First-principles data

PBEsol gives trigonal YCsSe2 (No. 164) a unit cell volume of 125.8 Å³ and a number of atoms in the cell of 4.

LDA predicts that cubic Ca3AsI3 (No. 221) has a unit cell volume of 224.5 Å³ and a number of formula units Z of 1.

TM gives rhombohedral InScS2 (No. 160) a unit cell volume (hexagonal axes) of 263.8 Å³ and a number of atoms in the cell of 12.

MACE-MPA-0 (machine-learned potential) predicts that monoclinic PtBaAs2 (No. 10) has a unit cell volume of 105.3 Å³ and a number of formula units Z of 1.

PET-OMat-S (machine-learned potential) predicts that zinc-blende GaN has a unit cell volume of 94.07 Å³ and a number of atoms in the cell of 8.

PBE gives antifluorite Mg2Si a unit cell volume of 257.4 Å³ and a number of formula units Z of 4.

PBEsol predicts that rock-salt HfN (Fm-3m) has a unit cell volume (8 atoms) of 90.55 Å³ and a volume per atom of 11.32 Å³.

SevenNet-0 (machine-learned potential) gives Sr4CdAg3In4 (Pm) a unit cell volume (Z = 1) of 344.6 Å³ and a volume per atom of 28.71 Å³.

PBE predicts that trigonal Zr2HfN3 (No. 164) has a unit cell volume of 143.8 Å³, a number of atoms in the cell of 12 and a volume per atom of 11.98 Å³.

r²SCAN+rVV10 predicts that tetragonal ZnHgMg2Se4 (No. 121) has a unit cell volume of 411.7 Å³, a number of formula units Z of 2 and a volume per atom of 25.73 Å³.

Stillinger-Weber (force field) gives monoclinic Zn2HgCdS4 (No. 8) a unit cell volume of 355.8 Å³, a number of atoms in the cell of 16 and a volume per atom of 22.24 Å³.

AM05 gives cubic InOs2Ta (No. 225) a unit cell volume (Z = 4) of 253.9 Å³.

r²SCAN+rVV10 predicts that trigonal VCuBiO6 (No. 162) has a unit cell volume (Z = 2) of 212.0 Å³.

r²SCAN+rVV10 gives monoclinic VO4Cl (No. 4) a unit cell volume of 158.2 Å³ and a number of atoms in the cell of 12.

PBEsol predicts that orthorhombic CdPrCsSe3 (No. 63) has a unit cell volume of 766.5 Å³, a number of formula units Z of 4 and a volume per atom of 31.94 Å³.

optPBE-vdW gives stannite ZnAg2SiSe4 a unit cell volume of 404.7 Å³ and a number of atoms in the cell of 16.

r²SCAN gives tetragonal Tl3Co2Mn (No. 123) a unit cell volume of 109.1 Å³ and a number of formula units Z of 1.

HISS predicts that trigonal Al3N2P (No. 156) has a unit cell volume (12 atoms) of 156.7 Å³.

LDA gives Co2PCl (R3m) (remark: doubtful: it relaxed to a cell whose proportions differ from the given one's by over 8%) a unit cell volume (hexagonal axes, 12 atoms) of 179.7 Å³ and a volume per atom of 14.98 Å³.

HSE06+D3 predicts that Bi3B5O12 (Pnma) has a unit cell volume (Z = 4) of 923.2 Å³ and a volume per atom of 11.54 Å³.

PET-OMat-S (machine-learned potential) predicts that CuBiS2 (R-3m) has a unit cell volume (hexagonal axes) of 239.6 Å³ and a number of formula units Z of 3.

r²SCAN predicts that rhombohedral Ba3SiS4O (No. 160) has a unit cell volume (hexagonal axes) of 756.4 Å³ and a number of atoms in the cell of 27.

PBEsol gives Al6N5P (P3m1) a unit cell volume of 141.0 Å³ and a number of formula units Z of 1.

HSE06 gives tetragonal Zn3AuLa (No. 107) (remark: doubtful: it relaxed to a cell whose proportions differ from the given one's by over 8%) a unit cell volume (Z = 2) of 206.2 Å³.

PET-OMAD-S (machine-learned potential) predicts that tetragonal ZnCdTe2 (No. 122) has a unit cell volume (16 atoms) of 495.3 Å³.

r²SCAN+rVV10 gives trigonal ScNiSe (No. 164) a unit cell volume (6 atoms) of 123.6 Å³.

MACE-MPA-0 (a learned potential that was trained on PBE), at its own relaxed structure and not DFT's predicts that sphalerite-type CuF has a unit cell volume of 110.7 Å³, a number of atoms in the cell of 8 and a volume per atom of 13.84 Å³.

rVV10 gives triclinic C5H8BrIN2OTe (No. 2) a unit cell volume of 523.8 Å³, a number of atoms in the cell of 38 and a volume per atom of 13.78 Å³.

r²SCAN gives tetragonal SnTiAs (No. 129) a unit cell volume (6 atoms) of 125.8 Å³.

MACE-MPA-0 (machine-learned potential) predicts that Cd2Zn2Hg2S3Se3 (P1) has a unit cell volume (12 atoms) of 314.4 Å³ and a volume per atom of 26.20 Å³.

r²SCAN+D3(BJ) gives orthorhombic SnSSe (No. 57) a unit cell volume (12 atoms) of 372.0 Å³ and a volume per atom of 31.00 Å³.

r²SCAN predicts that Pt2InSn2 (P63/mmc) has a unit cell volume of 214.9 Å³ and a number of atoms in the cell of 10.